{"compound": "NiSn with 4 of 10 Ni atoms replaced by Au", "method": "r²SCAN", "(V_compound − V_elements)/V_elements [%]": -6.83, "energy of formation ΔEf [eV/atom]": -0.252, "reaction energy for formation from competing phases [eV/atom]": -0.011}